First-principles data

crystal, symmetry, functional, states at the Fermi level [per eV per atom]
cubic Hf4Ir7Ga6, Im-3m, r2SCAN meta-GGA, 0.74
monoclinic La2Ag2Ga3, C2/m, r2SCAN meta-GGA, 0.57
monoclinic Ba2AgZn3, Cm, r2SCAN meta-GGA, 0.76
orthorhombic Tm4Ni13C4, Cmmm, r2SCAN meta-GGA, 0.47